First-principles data

We ran r2SCAN+rVV10 on C12H14O4Zn [Cc] and found that its mean Bader atomic volume of zinc is 11.0 Å3, its mean Bader atomic volume of hydrogen is 6.8 Å3, its mean Bader atomic volume of carbon is 6.9 Å3 and its mean Bader atomic volume of oxygen is 16.5 Å3.
When Sr2MgAg3 [Cm] is calculated with r²SCAN, the mean Bader atomic volume of strontium is 21.6 Å3, the mean Bader atomic volume of magnesium is 13.6 Å3 and the mean Bader atomic volume of silver is 34.4 Å3.